Computed values

monoclinic CsSbPo2 [#14], Ba_Cs
functional: r²SCAN+rVV10 with HSE06 band edges
(+/0) defect level above the top of the valence band: 0.74 eV
(+/0) defect level below the bottom of the conduction band: 0.01 eV

tetragonal La2NiGa7 [#99]
functional: r²SCAN
absorptive part of the interband relative permittivity at 3 eV: 17
absorptive part of the interband relative permittivity at 5 eV: 7.6

tetragonal La2MnZnAs2S2 [#115], under biaxial strain of +1% in the (100) plane, other dimensions fixed
functional: r²SCAN
net spin moment: 0.00 μB per atom

orthorhombic MgAlSbTe [#33]
functional: HSE
mean atomic volume: 31.7 A^3/atom

Y3SiN [Cmcm]
functional: r²SCAN
yttrium 4d density of states at the Fermi energy per eV per yttrium atom: 0.72
silicon 3p density of states at the Fermi energy per eV per silicon atom: 0.23
nitrogen 2p density of states at the Fermi energy per eV per nitrogen atom: 0.046

hexagonal MnFeAl [#194]
functional: r²SCAN
remark: metallic, and in good metals electrons carry most of the heat
average sound velocity vm: 4.36 km/s
fastest elastic wave speed in any crystal direction: 7.39 km/s
slowest speed of sound in any crystal direction: 3.40 km/s
polycrystalline acoustic impedance: 38.2 MRayl
minimum lattice thermal conductivity at 300 K (Cahill model): 1.19 W/mK

tetragonal MgHf4In5 [#123], (101) facet, 6.1-Å-thick slab
functional: HISS
density of states within about 0.2 eV of the Fermi energy: 0.722 states/eV per atom

monoclinic In3SnBi [#12]
functional: r²SCAN+rVV10
5p orbital population per Sn atom (occupied states): 2.4
barycentre of the filled part of the Sn 5p band referenced to the Fermi energy: -2.93 eV
6s orbital population per Bi atom (occupied states): 1.8
barycentre of the filled part of the Bi 6s band referenced to the Fermi energy: -10.76 eV
6p orbital population per Bi atom (occupied states): 3.1
barycentre of the filled part of the Bi 6p band referenced to the Fermi energy: -2.75 eV

hexagonal MgZr3C2 [#194]
functional: PET-OMat-S (machine-learned potential)
mean atomic volume: 17.1 A^3/atom

tetragonal Cu2MgSiTe4 [#121]
functional: r²SCAN+rVV10 shifted to the HSE06 gap
RI at 589 nm (polarization ⊥ c): 3.51
refractive index at 589 nm for light polarized along c: 3.78

monoclinic K3BAs2 [#15], p-type conduction
functional: HSE06 + spin-orbit coupling
Seebeck coefficient α for a doping density of 1e+18/cm³ at 600 K: 621 uV/K
Seebeck coefficient α for a doping density of 1e+19/cm³ at 600 K: 424 uV/K
Seebeck coefficient α for a doping density of 1e+20/cm³ at 600 K: 238 uV/K
Seebeck coefficient α for a doping density of 1e+21/cm³ at 600 K: 101 uV/K

orthorhombic Ti3Ta [#25]
functional: r²SCAN
σ_abs/V for a small spherical nanoparticle in water at λ = 400–700 nm: 12 μm²/μm³
σ_abs/V for a small spherical nanoparticle in water at λ = 700–1350 nm: 4.7 μm²/μm³

monoclinic La5As4Te [#12]
functional: r²SCAN+rVV10
remark: metallic, and in good metals electrons carry most of the heat
K/μ: 1.67
vl: 4.51 km/s
vt: 2.60 km/s
mean sound velocity vm: 2.89 km/s
TD: 276 K
theoretical minimum κL: 0.56 W/mK

orthorhombic Rb3Cu2Cl7 [#68], temp. 300 K
functional: r²SCAN+rVV10
wavenumber below which vibrational modes carry 50% of the heat current: 29 1/cm
wavenumber below which vibrational modes carry 90% of the heat current: 91 1/cm

L12 LiAl3
functional: r²SCAN
shear modulus: 50 GPa
Young's modulus: 121 GPa

orthorhombic CoPS [#29], (100) facet, 5.3-Å-thick slab
functional: GGA-PBEsol
surface energy σ: 1.36 J/m^2